Computed values

| Compound | Symmetry | Case | Method | Result |
|---|---|---|---|---|
| MgAu2O4 | I41/a, tetragonal | - | r²SCAN | in-plane electron effective mass m*_ab 3.6 mₑ; effective electron mass in the c direction 4.4 mₑ |
| Ta3Mo2Pt | P4/mmm, tetragonal | - | r²SCAN | interband contribution to ε_2 at 0.5 eV 64; interband contribution to ε_2 at 0.75 eV 40; interband contribution to ε_2 at 1 eV 42; interband contribution to ε_2 at 1.25 eV 38; interband contribution to ε_2 at 1.5 eV 41; interband contribution to ε_2 at 2 eV 39 |
| Sr3Ga2P4 | C2/c | Ga on P's site, site 8f at 0.12 0.32 0.02 | HSE | (+2/+1) level relative to the valence band maximum 0.20 eV; (+2/+1) level's depth below the conduction band minimum 1.58 eV; (+1/0) level relative to the valence band maximum 0.35 eV; (+1/0) level's depth below the conduction band minimum 1.43 eV; (0/-1) level relative to the valence band maximum 0.70 eV; (0/-1) level's depth below the conduction band minimum 1.08 eV |
| In15GaSn4 | P4/mmm, tetragonal | - | r²SCAN | cell volume per atom 26.1 Å³/atom |